formula, functional, remark, result
Ag(001) on PbWO4(101) (scheelite structure), r2SCAN+rVV10, this method failed a lab check: a work of adhesion's change between two substrates, separation work 0.510 J/m^2; work of adhesion (capped at twice the metal surface energy) 0.513 J/m^2; contact angle (CA) 127 degrees
Ni3Se2(01-12)/InTaO4(110), r2SCAN+rVV10, this method failed a lab check: work of separation, ideal work of separation (W_sep) 0.630 J/m^2
TiSb2(101)/Y2SiO5(20-1), r2SCAN+rVV10, this method failed a lab check: work of separation, ideal work of separation (W_sep) 1.08 J/m^2
Ccce AuSn4(001) on C2/m TaSb2(001), r2SCAN+rVV10, -, ideal work of separation (W_sep) 2.02 J/m^2; shortest nearest-neighbor distance across the interface 2.74 Å; contact potential difference Φ(film) − Φ(substrate) 0.526 eV
TiN(100)/Hf(10-11), r2SCAN+rVV10, -, ideal work of separation (W_sep) 3.50 J/m^2; shortest nearest-neighbor distance across the interface 2.15 Å; contact potential difference Φ(film) − Φ(substrate) -1.16 eV
"cubic CdSe(110)/RuSb2(110), coincidence cell 2", r2SCAN+rVV10, -, ideal work of separation (W_sep) 0.535 J/m^2; shortest nearest-neighbor distance across the interface 2.68 Å; interfacial dipole 0.506 eV
TiSi2(001) (Cmcm)/MoSe2(0001), r2SCAN+rVV10, this method failed a lab check: work of separation, ideal work of separation (W_sep) 0.546 J/m^2
Ga-terminated Ti2GaC(0001)–Ta(110) interface, r2SCAN+rVV10, -, separation work 4.28 J/m^2; work of adhesion (capped at twice the metal surface energy) 4.28 J/m^2; contact angle (CA) 60 degrees; vertical distance across the interface 2.22 Å
"trigonal La2O3(0001)/BAs(110), coincidence cell 3", r2SCAN+rVV10, -, ideal work of separation (W_sep) 1.17 J/m^2; shortest nearest-neighbor distance across the interface 1.43 Å; interfacial dipole -1.59 eV
"LiBr(100)/GaAs(100), coincidence cell 2", r2SCAN+rVV10, -, ideal work of separation (W_sep) 0.506 J/m^2; shortest nearest-neighbor distance across the interface 2.73 Å; interfacial dipole -0.492 eV
I-42d CdSnAs2(110) on R3m Sb2TeSe2(0001), r2SCAN+rVV10, -, ideal work of separation (W_sep) 0.25 J/m^2; shortest nearest-neighbor distance across the interface 3.43 Å
LiYF4(112)–Zr(0001) interface, r2SCAN+rVV10, this method failed a lab check: a work of adhesion's change between two substrates, separation work 0.97 J/m^2; work of adhesion (capped at twice the metal surface energy) 0.97 J/m^2; contact angle (CA) 120 degrees
Ti-terminated Ti2AlC(0001)–Tl(0001) interface, r2SCAN+rVV10, -, separation work 2.36 J/m^2; work of adhesion (capped at twice the metal surface energy) 0.938 J/m^2; contact angle (CA) 0 degrees; vertical distance across the interface 2.51 Å
MgO(001)–TiAl(101) interface, r2SCAN+rVV10, this method failed a lab check: a work of adhesion's change between two substrates, separation work 0.73 J/m^2; work of adhesion (capped at twice the metal surface energy) 0.73 J/m^2; contact angle (CA) 130 degrees
CaPtO3(011)/PtO2(110), r2SCAN+rVV10, -, ideal work of separation (W_sep) 2.14 J/m^2; shortest nearest-neighbor distance across the interface 2.06 Å; interfacial dipole -1.42 eV
SnS(100)/Bi2Te3(0001), r2SCAN+rVV10, -, ideal work of separation (W_sep) 0.34 J/m^2; shortest nearest-neighbor distance across the interface 3.66 Å
TiO2-terminated SrTiO3(001)–Ta(110) interface, r2SCAN+rVV10, this method failed a lab check: a work of adhesion's change between two substrates, separation work 2.73 J/m^2; work of adhesion (capped at twice the metal surface energy) 2.73 J/m^2; contact angle (CA) 93 degrees
R-3m KErTe2(10-14) on Ia-3 Sc2O3(110), r2SCAN+rVV10, -, ideal work of separation (W_sep) 0.979 J/m^2; shortest nearest-neighbor distance across the interface 2.20 Å; interfacial dipole 1.51 eV
Cu2CdGeSe4(001)/GaAs(100), r2SCAN+rVV10, -, ideal work of separation (W_sep) 1.23 J/m^2; shortest nearest-neighbor distance across the interface 2.33 Å; interfacial dipole -0.597 eV
"KMgF3(110)/Si(110), coincidence cell 4", r2SCAN+rVV10, -, ideal work of separation (W_sep) 0.979 J/m^2; shortest nearest-neighbor distance across the interface 1.82 Å; interfacial dipole -1.49 eV
"KMgF3(110)/BaSnO3(110), coincidence cell 3", r2SCAN+rVV10, -, ideal work of separation (W_sep) 2.26 J/m^2; shortest nearest-neighbor distance across the interface 1.99 Å; interfacial dipole -0.0178 eV
Fm-3m PbS(100) on Pm-3m Ca3PN(100), r2SCAN+rVV10, -, ideal work of separation (W_sep) 0.99 J/m^2; shortest nearest-neighbor distance across the interface 2.16 Å
TiGe2(001)/Bi2Se3(0001), r2SCAN+rVV10, this method failed a lab check: work of separation, ideal work of separation (W_sep) 0.646 J/m^2
cubic La(111)/hexagonal ZnS(10-10) [4H polytype], r2SCAN+rVV10, this method failed a lab check: work of separation, ideal work of separation (W_sep) 2.08 J/m^2
ZrC(100)/ErAuSn(100), r2SCAN+rVV10, this method failed a lab check: work of separation, ideal work of separation (W_sep) 1.31 J/m^2
Im-3m Nb(110) on I-42d CuGaS2(101), r2SCAN+rVV10, this method failed a lab check: work of separation, ideal work of separation (W_sep) 2.57 J/m^2
Sr(0001)/hexagonal La(0001), r2SCAN+rVV10, -, ideal work of separation (W_sep) 1.12 J/m^2; shortest nearest-neighbor distance across the interface 3.67 Å; contact potential difference Φ(film) − Φ(substrate) -0.524 eV
CuAl(001)/PaIr3(100), r2SCAN+rVV10, -, ideal work of separation (W_sep) 5.59 J/m^2; shortest nearest-neighbor distance across the interface 2.45 Å; contact potential difference Φ(film) − Φ(substrate) -1.11 eV
Ag(110)/MgSiAs2(101), r2SCAN+rVV10, this method failed a lab check: work of separation, ideal work of separation (W_sep) 1.28 J/m^2
Pm-3m ErMg(100) on P-43n Ag3PO4(100), r2SCAN+rVV10, this method failed a lab check: work of separation, ideal work of separation (W_sep) 4.63 J/m^2
NiSi2(111)–Be(0001) interface, r2SCAN+rVV10, -, separation work 1.98 J/m^2; work of adhesion (capped at twice the metal surface energy) 1.98 J/m^2; contact angle (CA) 90 degrees; vertical distance across the interface 1.91 Å
SrZrN2(10-14)/Gd2Sn2O7(110), r2SCAN+rVV10, -, ideal work of separation (W_sep) 1.54 J/m^2; shortest nearest-neighbor distance across the interface 2.04 Å